First-principles data

Crystal	Space group	Case	Method	Remark	Result
double perovskite Sm2NiMnO6	-	at a temperature of 600 K	r²SCAN+U	-	frequency below which phonons contribute 50% of κ_L in 100 nm grains 71 1/cm; frequency below which phonons contribute 90% of κ_L in 100 nm grains 237 1/cm
MnCoPt2	No. 123	-	r2SCAN	-	ρλ figure of merit along the worst transport axis 14.0 ×10⁻¹⁶ Ω m²
Mg3SnPb2As3Sb3	No. 8	-	PET-MAD-S 1.6 (machine-learned potential)	-	bulk elastic modulus 37 GPa
C15H14N4O5	No. 2	-	r²SCAN+rVV10	-	m*_h (19° off [111]) 3.2 m_0; hole band mass in a direction inclined at 12° to [001] 9.4 m_0
rhombohedral YOF	No. 166	-	r2SCAN	-	EFG V_zz (Y) 1.51 ×10²¹ V/m²; electric field gradient asymmetry η at the yttrium nucleus 0.00; EFG V_zz (O) -0.55 ×10²¹ V/m²; electric field gradient asymmetry η at the oxygen nucleus 0.00; magnitude of C_Q(O) 0.343 MHz; O NQR frequency ν_NQR (highest line) 0.103 MHz
In2SbSe	No. 123	-	r2SCAN	-	shear modulus 31 GPa; elastic modulus 80 GPa
ScTaP	Pnma	-	r2SCAN	-	bare Drude plasma energy 3.03 eV; lowest unscreened intraband plasma energy over electric-field directions 2.15 eV; energy of the lowest-lying plasmon 19.27 eV; absorptance averaged over the solar spectrum in the opaque limit 49 %; visible transmittance T_vis at a film thickness of 10 nm 24 %; hyperbolic window width 0.00 eV
glassy HfMgOx (Hf:Mg = 84:16)	-	-	r²SCAN+rVV10	a learned potential made the glass	⟨Z*⟩ of Hf 4.93 e; ⟨Z*⟩ of Mg 2.19 e; ⟨Z*⟩ of O -2.44 e
Ag2Al13	No. 2	-	r2SCAN	-	second-order elastic constant C24 -1.5 GPa; second-order elastic constant C25 -1.7 GPa; second-order elastic constant C26 -0.1 GPa; second-order elastic constant C34 -3.4 GPa; second-order elastic constant C35 -1.1 GPa; second-order elastic constant C36 1.6 GPa
glassy Ag–Se–S (11 at.% Ag, 60 at.% Se and 29 at.% S)	-	-	r²SCAN+rVV10	a learned potential made the glass; this method failed its lab check; its conductivities tend to be low	k_AF (T = 100 K) 0.139 W/m-K; k_AF (T = 150 K) 0.146 W/m-K; k_AF (T = 200 K) 0.148 W/m-K; k_AF (T = 250 K) 0.149 W/m-K; k_AF (T = 400 K) 0.151 W/m-K; k_AF (T = 500 K) 0.151 W/m-K
Zn5Te4S	Imm2	-	r²SCAN+rVV10	-	average phonon frequency of the Zn atoms 142 1/cm; average phonon frequency of the Te atoms 119 1/cm; average phonon frequency of the S atoms 247 1/cm
Al0.9375Ga0.0625As0.6875P0.3125/In0.125Al0.3125Ga0.5625P heterojunction, coherently strained to (001)-oriented GaAs	-	-	HSE06 + spin-orbit coupling	-	ΔE_c (In0.125Al0.3125Ga0.5625P relative to Al0.9375Ga0.0625As0.6875P0.3125) 0.069 eV; ΔE_v (Al0.9375Ga0.0625As0.6875P0.3125 relative to In0.125Al0.3125Ga0.5625P) -0.126 eV; computed bandgap of Al0.9375Ga0.0625As0.6875P0.3125 1.924 eV; computed bandgap of In0.125Al0.3125Ga0.5625P 1.866 eV
TiNb7	No. 139	-	r2SCAN	-	atomic volume 17.9 A^3/atom
SrZn2P2(10-11) on a Ge3N4(10-10) substrate	-	-	r²SCAN+rVV10	-	interface separation energy 1.66 J/m^2; shortest interatomic distance across the interface 1.89 angstrom; dipole-induced potential shift at the interface -0.88 eV
RaPdI6	No. 166	-	r2SCAN	-	enthalpy of formation -1.00 eV/atom
Mo6Fe7 mu phase	-	-	r2SCAN	-	plasma energy ħω_p 2.03 eV; √⟨v_F²⟩ 1.45 ×10⁵ m/s; bulk resistivity × electron mean free path 19.2 ×10⁻¹⁶ Ω m²; minimum plasma frequency 1.77 eV; largest intraband plasma frequency 2.15 eV; resistivity–mean free path product along the best axis 17.3 ×10⁻¹⁶ Ω m²